Simulation summary

compound  space group  theory  result
monoclinic La4 N2 S1 Se2  C2/m, no. 12  PET-OMat-S (machine-learned potential)  unit cell volume (18 atoms) 444.6 Å³
La4SnBiON  Pmn21  DFT-r2SCAN  conventional cell volume 471.7 Å³; number of formula units Z 2; volume per atom 29.48 Å³
YRu3B2  P6/mmm  DFT-r2SCAN  cell volume V (6 atoms) 78.42 Å³
hexagonal Ge6 Hf1 Ir6  P6/mmm, no. 191  PET-OMat-S (machine-learned potential)  unit-cell volume (Z = 1) 210.8 Å³; volume per atom 16.21 Å³
rhombohedral O2 Pb1 Sn1  R3m, no. 160  DFT-PBE  unit cell volume (hexagonal axes, 12 atoms) 228.1 Å³
cubic Al1 Be4 Ir1  F-43m, no. 216  AM05  unit cell volume (24 atoms) 224.4 Å³
monoclinic Al1 C1 O4  Pm, no. 6  r2SCAN+rVV10  conventional cell volume 379.9 Å³; number of formula units Z 4; volume per atom 15.83 Å³
LuRhF6  R-3  PET-OMat-S (machine-learned potential)  cell volume V (hexagonal axes) 372.4 Å³; number of formula units Z 3